First-principles data

* Au₂Pt₂La₇ [Imm2]: r2SCAN density 8.66 g/cc
* τ-Co₂₁Ta₂B₆: r2SCAN density 9.71 g/cc, cohesion energy 5.43 eV per atom, N(EF) 0.69 per eV per atom
* Mg₄PoSe₃ [C2/m]: r2SCAN density 5.00 g/cc, ΔE vs. competing phases 71 meV atom⁻¹, cohesion energy 3.30 eV per atom
* Sb₃O₄F [P2/c]: r2SCAN density 5.64 g/cc
* Ba2BiFeO6 [Fm-3m]: r2SCAN+U density 7.47 g/cc
* ordered Hf₀.₅Ti₀.₅N [P6₃/mmc]: PBEsol density 10.21 g/cc, ΔE vs. competing phases 51 meV atom⁻¹, N(EF) 0.29 per eV per atom
* MoLiS₂ [P-1]: r2SCAN density 4.50 g/cc, ΔE vs. competing phases 12 meV atom⁻¹, cohesion energy 4.42 eV per atom
* ReWNb₂S₈ [Pm]: r2SCAN+rVV10 density 6.058 g/cc, avg. NN distance rNN 2.410 angstrom, lattice parameter a 6.460 angstrom, b lattice parameter 12.31 angstrom, lattice constant c 6.462 angstrom, β (conventional cell) 119.9 deg
* TeS₂ [Ama2], non-spin-polarized: r2SCAN+rVV10 density 3.55 g/cc, cohesion energy 2.81 eV per atom
* Na₆O₆PH [P2₁3]: r2SCAN density 2.26 g/cc, cohesion energy 3.99 eV per atom
* Zr₃Y₄O₁₂ [P-1]: r2SCAN density 5.41 g/cc, ΔE vs. competing phases -13 meV atom⁻¹, cohesion energy 7.39 eV per atom
* Al₃Fe₂Si [Fd-3m]: r2SCAN density 4.75 g/cc, ΔE vs. competing phases 8 meV atom⁻¹, cohesion energy 4.38 eV per atom, N(EF) 0.32 per eV per atom
* AgAlTe2 [I-42d]: r2SCAN density 5.269 g/cc, avg. NN distance rNN 2.676 angstrom, lattice parameter a 6.375 angstrom, lattice constant c 12.10 angstrom, ⟨dNN⟩ (Ag site, 4-fold coordination) 2.799 angstrom; vs observed: a = 6.29, c = 11.83 Å (chalcopyrite)
* PdVGe [P-62m]: r2SCAN (remark: not the ground state) density 8.376 g/cc, avg. NN distance rNN 2.537 angstrom, lattice parameter a 6.407 angstrom, lattice constant c 3.848 angstrom, ⟨dNN⟩ (V site, 11-fold coordination) 2.856 angstrom
* glassy HfBaOxNy (Hf:Ba = 61:39, O:N = 56:44): r2SCAN+rVV10 (remark: a learned potential made the glass) density 7.59 g/cc
* CuSi₂N₃ [Cmc2₁]: r2SCAN+rVV10 density 4.56 g/cc, ΔE vs. competing phases 126 meV atom⁻¹, cohesion energy 5.61 eV per atom
* InLa₂N [Cmcm]: HSE06 density 6.94 g/cc, ΔE vs. competing phases 49 meV atom⁻¹
* InBaRbP₂ [C2/m]: r2SCAN+rVV10 density 4.20 g/cc, cohesion energy 3.35 eV per atom
* ordered HfTe₀.₅Se₀.₅ [P-6m2]: r2SCAN+rVV10 density 11.10 g/cc, ΔE vs. competing phases 33 meV atom⁻¹, cohesion energy 5.71 eV per atom, N(EF) 0.08 per eV per atom
* Zn₃HgAg₂Tl₂As₄Se₁₂ [P1]: r2SCAN density 5.47 g/cc, ΔE vs. competing phases 43 meV atom⁻¹, cohesion energy 2.71 eV per atom
* Bi₄Pd₃La₃ [I-43d]: r2SCAN+rVV10 density 9.94 g/cc, ΔE vs. competing phases 16 meV atom⁻¹, cohesion energy 4.59 eV per atom, N(EF) 0.70 per eV per atom
* glassy Ti₀.₈₉Ta₀.₁₁O₂.₀₅₅: r2SCAN+rVV10 (remark: a learned potential made the glass) density 4.495 g/cc, Young's modulus of elasticity 119.857 GPa, mean number of nearest neighbours around a cation 5.655, average bond length d_avg 1.944 angstrom, formation energy E_f -3.255 eV per atom
* SiTe₂ [I-42d]: r2SCAN density 4.53 g/cc, ΔE vs. competing phases 7 meV atom⁻¹, cohesion energy 3.17 eV per atom; vs observed: SiTe2 (phase not stated): density 4.39 g/cm³
* Co₂N [P4/mmm]: r2SCAN density 7.74 g/cc, ΔE vs. competing phases 184 meV atom⁻¹, cohesion energy 4.57 eV per atom, N(EF) 0.65 per eV per atom; vs observed: Co2N (Pnnm): density 7.66 g/cm³ (X-ray density)
* Tb₂BaS₄ [Pnma]: r2SCAN density 5.32 g/cc, ΔE vs. competing phases -71 meV atom⁻¹; vs observed: density 5.32 g/cm³ (CaFe2O4 type, X-ray density)
* VHfP [Pnma]: r2SCAN density 9.71 g/cc, ΔE vs. competing phases -147 meV atom⁻¹, cohesion energy 6.00 eV per atom, N(EF) 0.41 per eV per atom
* NbCo2Sn [Fm-3m]: r2SCAN density 9.361 g/cc, avg. NN distance rNN 2.667 angstrom, lattice parameter a 6.160 angstrom, ⟨dNN⟩ (Nb site, 8-fold coordination) 2.667 angstrom; vs observed: density 9.43 g/cm³ (AlCu2Mn type, X-ray density), a = 6.152 Å (cubic Heusler)
* glassy Ge₆Se₃₄Te₆₀: r2SCAN+rVV10 density 5.212 g/cc, Young's modulus of elasticity 15.586 GPa, mean coordination 2.303, average bond length d_avg 2.652 angstrom
* TiAl₂Mn₅K₃O₁₆ [P1]: r2SCAN+rVV10 density 3.45 g/cc, ΔE vs. competing phases 34 meV atom⁻¹, cohesion energy 5.37 eV per atom
* BaCo2Si2 [I4/mmm]: r2SCAN density 5.54 g/cc, ΔE vs. competing phases 24 meV atom⁻¹, cohesion energy 4.57 eV per atom, N(EF) 0.29 per eV per atom
* Al₅C₃N [P6₃/mmc]: r2SCAN density 3.08 g/cc, ΔE vs. competing phases 47 meV atom⁻¹, cohesion energy 5.55 eV per atom; vs observed: Al5C3N (P63mc): density 3.039 g/cm³ (X-ray density, X-ray diffraction)
* Mo₂FeNiSr₂Ba₂O₁₂ [Pmmm]: r2SCAN+U density 6.13 g/cc, ΔE vs. competing phases 16 meV atom⁻¹